Compound, Space group, System, Method, Remark, net magnetization [Bohr magnetons per atom]
cubic AlCoRhMn, "F-43m, No. 216", -, LDA+SOC, -, 1.01
monoclinic GaFe3B, "C2/m, No. 12", -, r²SCAN, -, 0.00
Bi3Po2Te2, R-3m, -, r2SCAN+D4, -, 0.00
cubic TaFeBa2O6, "Fm-3m, No. 225", ferromagnetic alignment, HSE, -, 0.50
monoclinic Au5V, "P2/m, No. 10", -, GGA-PBEsol, -, 0.00
rock-salt BaTe, Fm-3m, -, r²SCAN, -, 0.00
triclinic Cu2WScC, "P-1, No. 2", -, r²SCAN, -, 0.00
tetragonal SnMnGe, "I4mm, No. 107", -, WC, -, 0.74
monoclinic LaTiP2O8, "C2, No. 5", -, r2SCAN+U, -, 0.00
rhombohedral IrAmH6, "R-3m, No. 166", -, r²SCAN, -, 0.75
monoclinic U2La5S12, "C2/m, No. 12", -, r2SCAN+rVV10, -, 0.00
monoclinic IrCr2Te6, "C2/m, No. 12", -, r2SCAN+rVV10, -, 0.00
tetragonal Zn5Ir2Ni, "I4/mmm, No. 139", -, r²SCAN, -, 0.03
trigonal Rh2CaBa3O8, "P-3m1, No. 164", -, MS-PBEl, -, 0.14
hexagonal AlCoY, "P-62m, No. 189", -, r²SCAN, -, 0.00
ScTi15S32, R-3m, -, r2SCANh, -, 0.00
monoclinic CuB2O4, "C2/c, No. 15", -, MS-B86bl, not the ground state, 0.14
monoclinic SnMnCu2Se2S2, "C2, No. 5", -, r²SCAN, -, 0.00
monoclinic Cd4NO3F7, "Cm, No. 8", -, HSE06+D3, -, 0.00
Yb2Ru2O7, Fd-3m, -, r²SCAN, -, 0.00
URhIn, P-62m, +1.5% biaxial strain in the (0001) plane, DFT-LDA, -, 0.50
CeGa, Cmcm, -, r²SCAN, -, 0.62
rhombohedral Ti3Y4GeO14, "R-3m, No. 166", -, r²SCAN, -, 0.00
monoclinic AgMo3O14P2, "P21/m, No. 11", -, r2SCAN+U, -, 0.05